Within r2SCAN+rVV10 with HSE06 band edges, the Fm-3m iridium(110)/P31c silicon nitride (10-10) interface (remark: this method failed a lab check: a barrier's change between two metals on one substrate) is found to have a Schottky barrier to the conduction band of 4.16 eV and a Schottky barrier to the valence band of 1.99 eV.
Within PET-OMat-S (machine-learned potential), tetragonal Ag2ZnSiS4 [I-4] is found to have a lowest zone-centre optic mode frequency (negative when imaginary) of 34.72 cm^-1, a lattice thermal conductivity at 300 K, averaged over x, y and z of 0.821 W/m-K, a κph(300 K) perpendicular to the c axis of 0.861 W/m-K, a phonon thermal conductivity along the c-axis at 300 K of 0.742 W/m-K and an average lattice thermal conductivity of the isotopically pure crystal at 300 K of 0.827 W/m-K.
Within r2SCAN+rVV10, Cmcm zirconium disilicide (021)/Cmcm zirconium digermanide (021) is found to have a work of separation of 3.10 J m⁻², a shortest film–substrate distance of 2.48 Å and a contact potential difference of 0.181 eV.
CsNaCeSe3 [P21/m] was studied in r2SCAN+rVV10, where its shortest Na–Se bond length equals 2.78 Å, its shortest Ce–Se bond length equals 2.79 Å and its shortest Cs–Se bond length equals 3.62 Å.